When ZrMo2O8 in P-3m1 is calculated with HSE06+D3(BJ), the unit cell volume is 169.7 Å³ and the number of atoms in the cell is 11.
We ran r2SCAN+D3(BJ) on HfPtPd2 in I4/mmm and found that its cell volume V is 126.1 Å³ and its number of atoms in the cell is 8.
We ran r²SCAN on Mg2ScRuO6 in R3, No. 146 and found that its volume of the unit cell (hexagonal axes, 30 atoms) is 322.2 Å³.
When AgCu3I4 in P-43m, No. 215 is calculated with r²SCAN, the unit cell volume is 233.8 Å³ and the number of formula units Z is 1.
When Nb3V2W3 in Immm, No. 71 is calculated with r2SCAN+SOC, the unit-cell volume is 256.3 Å³ and the number of atoms in the cell is 16.
We ran LDA on ZnMnTe2 in P-3m1, No. 164 (remark: not the ground state) and found that its unit cell volume is 90.08 Å³ and its number of formula units Z is 1.
When CsLiCrO4 in F-43m is calculated with r2SCAN+rVV10, the conventional cell volume is 525.2 Å³, the number of atoms in the cell is 28 and the volume per atom is 18.76 Å³.
When PbSn3Te2Se2 in Cmmm, No. 65 is calculated with revTPSS, the conventional cell volume (16 atoms) is 479.5 Å³.
When CaCdC2O6 in R-3, No. 148 is calculated with GGA-PBE, the unit cell volume (hexagonal axes) is 371.5 Å³, the number of formula units Z is 3 and the volume per atom is 12.38 Å³.
We ran GGA-PBEsol on Co3Pt3NiSn in Amm2, No. 38 and found that its unit cell volume is 215.0 Å³ and its number of atoms in the cell is 16.
When TcOs in P-6m2, No. 187 is calculated with r²SCAN, the cell volume (2 atoms) is 28.16 Å³.
We ran r²SCAN on Ag3Ge in Pmmn, No. 59 and found that its conventional cell volume is 138.9 Å³ and its number of atoms in the cell is 8.
We ran r²SCAN on ScSi3 in Cmcm, No. 63 and found that its unit-cell volume is 266.9 Å³, its number of atoms in the cell is 16 and its volume per atom is 16.68 Å³.
When Pt2NiCuAl5 in P3m1, No. 156 is calculated with PET-MAD-S 1.6 (machine-learned potential), the cell volume (9 atoms) is 147.4 Å³.
When TlMoCl4 in C2/c, No. 15 is calculated with r2SCAN+rVV10, the unit cell volume (24 atoms) is 591.1 Å³.
We ran r2SCAN+SOC on Rh2PtIn in P4/mmm, No. 123 and found that its volume of the unit cell is 61.75 Å³ and its number of formula units Z is 1.